DFT results

DFT-r2SCAN gives non-crystalline Mo-Si (20 at.% Si, balance Mo) (remark: a learned potential made the glass) a vibrational entropy (300 K) of 3.63 k_B per atom and a vibrational zero-point energy of 37.3 meV atom⁻¹.